DFT results

hybrid DFT (HSE06) run on α-quartz SiO2 in P3221, Ga on Si's site next to Hf on Si's site (remark: Ga_Si–Hf_Si(0) has rearranged away from the named sites; Ga_Si–Hf_Si(-1) is lower with its parts further apart) finished: acceptor ionization energy (0/-1) = 1.89 eV, acceptor level (0/-1) below Ec = 5.89 eV
hybrid DFT (HSE06) run on a-SrTiO₃, Si substituting for Ti, mean over sites (remark: this method failed its lab check; a learned potential made the glass) finished: donor level (+1/0) above Ev = 0.92 eV, donor ionization energy (+1/0) = 3.89 eV
r2SCAN with HSE06 band edges run on beta-Zn₂P₂O₇ in C2/m, monoclinic, interstitial Zn (remark: further charges may be stable) finished: transition level (+2/0) above Ev = 4.33 eV, transition level (+2/0) below Ec = 1.61 eV
r2SCAN+rVV10 with HSE06 band edges run on tetragonal Cu2 Mo1 Se4 in P4̄2m, tetragonal, interstitial Se finished: donor level (+1/0) above Ev = 0.42 eV, donor ionization energy (+1/0) = 0.93 eV
hybrid DFT (HSE06) run on tetragonal Be1 C1 N2 in I4̄m2, tetragonal, Si substituting for N finished: triple donor level (+3/+2) above Ev = 0.55 eV, triple donor level (+3/+2) below Ec = 4.45 eV, double donor level (+2/+1) above Ev = 0.87 eV, double donor level (+2/+1) below Ec = 4.13 eV
r2SCAN with HSE06 band edges run on monoclinic Ga4 Mg1 O7 in C2/c, monoclinic, Zn substituting for Ga, site 8f at 0.12 0.44 0.71 finished: acceptor ionization energy (0/-1) = 1.67 eV, acceptor level (0/-1) below Ec = 2.84 eV
hybrid DFT (HSE06) run on tetragonal Ga2 S4 Zn1 in P4̄2m, tetragonal, Li substituting for Zn (remark: further charges may be stable) finished: acceptor ionization energy (0/-1) = 0.52 eV, acceptor level (0/-1) below Ec = 2.65 eV
hybrid DFT (HSE06) run on monoclinic Cd1 Cu2 S1 Sn1 Te3 in Cm, monoclinic, Mg substituting for Cu finished: donor level (+1/0) above Ev = 0.71 eV, donor ionization energy (+1/0) = 0.02 eV
r2SCAN with HSE06 band edges run on MgSnN2 in I-42d, Li on Mg's site finished: acceptor ionization energy (0/-1) = 0.82 eV, acceptor level (0/-1) below Ec = 1.36 eV
hybrid DFT (HSE06) run on zircon-type HfSiO₄, Y substituting for Hf adjacent to Ti substituting for Hf finished: triple acceptor level (-2/-3) above Ev = 6.70 eV, triple acceptor level (-2/-3) below Ec = 0.54 eV
r2SCAN with HSE06 band edges run on orthorhombic Ga1 La3 O6 in Cmc2₁, orthorhombic, interstitial Ga (remark: further charges may be stable) finished: transition level (+3/+1) above Ev = 2.95 eV, transition level (+3/+1) below Ec = 2.53 eV, transition level (+1/-2) above Ev = 4.09 eV, transition level (+1/-2) below Ec = 1.39 eV
hybrid DFT (HSE06) run on monoclinic Cu1 In1 Mg1 Te3 in Cm, monoclinic, F substituting for Te, site 2a at 0.84 0 0.6 finished: donor level (+1/0) above Ev = 0.73 eV, donor ionization energy (+1/0) = 0.69 eV, acceptor ionization energy (0/-1) = 0.76 eV, acceptor level (0/-1) below Ec = 0.66 eV
r2SCAN+rVV10 with HSE06 band edges run on monoclinic Hf1 S3 in P2₁/m, monoclinic, Cl substituting for S, site 2e at 0.74 0.25 0.45 (remark: further charges may be stable) finished: donor level (+1/0) above Ev = 1.87 eV, donor ionization energy (+1/0) = 0.10 eV
r2SCAN with HSE06 band edges run on perovskite CaZrS₃, La substituting for Ca finished: donor level (+1/0) above Ev = 2.02 eV, donor ionization energy (+1/0) = 0.00 eV
PBE0 run on A-type La₂O₃, vacant La site adjacent to Al substituting for La (remark: the host may rearrange around Al_La–v_La(0); the host may rearrange around Al_La–v_La(-1); Al_La–v_La can rearrange into a lower defect) finished: acceptor ionization energy (0/-1) = 1.53 eV
r2SCAN with HSE06 band edges run on BiB2O4F in P32, Be on B's site, site 3a at 0.02 0.4 0.45 (remark: further charges may be stable) finished: acceptor ionization energy (0/-1) = 1.25 eV, acceptor level (0/-1) below Ec = 4.70 eV
r2SCAN+rVV10 with HSE06 band edges run on hexagonal In2 Se1 Te1 in P6̄m2, hexagonal, vacant Se site finished: acceptor ionization energy (0/-1) = 0.62 eV, acceptor level (0/-1) below Ec = 0.08 eV
r2SCAN with HSE06 band edges run on CuAu-ordered GaAlAs2 in P-4m2, interstitial Al (remark: further charges may be stable) finished: donor level (+1/0) above Ev = 1.83 eV, donor ionization energy (+1/0) = 0.02 eV
r2SCAN+rVV10 with HSE06 band edges run on tetragonal O5 P1 V1 in P4/n, tetragonal, H at an interstitial site (remark: further charges may be stable) finished: donor level (+1/0) above Ev = 2.13 eV, donor ionization energy (+1/0) = 0.98 eV
hybrid DFT (HSE06) run on stillwellite-type LaSiBO₅ in P3₁, trigonal, F substituting for O, site 3a at 0.55 0.4 0.67 (remark: further charges may be stable) finished: transition level (+1/-1) above Ev = 5.02 eV, transition level (+1/-1) below Ec = 2.16 eV
hybrid DFT (HSE06) run on rhombohedral Mg2 S1 Se1 in R3̄m, rhombohedral, vacant Se site (remark: further charges may be stable) finished: double donor level (+2/+1) above Ev = 2.03 eV, double donor level (+2/+1) below Ec = 0.87 eV, donor level (+1/0) above Ev = 2.17 eV, donor ionization energy (+1/0) = 0.72 eV
r2SCAN+rVV10 with HSE06 band edges run on tungstenite (WS₂) in P6₃/mmc, hexagonal, Cl at an interstitial site finished: transition level (+1/-1) above Ev = 0.40 eV, transition level (+1/-1) below Ec = 1.17 eV
r2SCAN+rVV10 with HSE06 band edges run on rhombohedral Al4 Cd1 S1 Sb4 in R3m, rhombohedral, Al-on-Cd antisite defect finished: donor level (+1/0) above Ev = 1.32 eV, donor ionization energy (+1/0) = 0.02 eV
DD-RSH-CAM run on tetragonal Ca1 Ga2 Se4 in I422, tetragonal, Li substituting for Ca (remark: further charges may be stable) finished: donor level (+1/0) above Ev = 0.12 eV, donor ionization energy (+1/0) = 2.99 eV, acceptor ionization energy (0/-1) = 0.34 eV, acceptor level (0/-1) below Ec = 2.78 eV